DFT results

Crystal & Symmetry & Functional & States at the Fermi level [per eV per atom] \\
\hline
TaTcSi & P-62m & DFT-r2SCAN & 0.68 \\
LiEuH3 & Pm-3m & DFT-r2SCAN & 0.044 \\